Calculated properties

formula & symmetry & theory & lowest Γ-point phonon frequency excluding acoustic modes (imaginary reported as negative) [cm⁻¹] \\
\hline
tetragonal Pd$_2$NiRu$_5$ & I4/mmm & r²SCAN & 76.55 \\
trigonal Sn$_2$Bi$_2$Te$_5$ & P$\bar{3}$m1 & rVV10 & 24.18 \\
tetragonal Ba$_2$Cu$_2$ZnO$_2$Se$_2$ & I4/mmm & GGA-PBEsol & 28.07 \\
trigonal InB$_2$P$_3$ & P3m1 & r²SCAN & 45.28 \\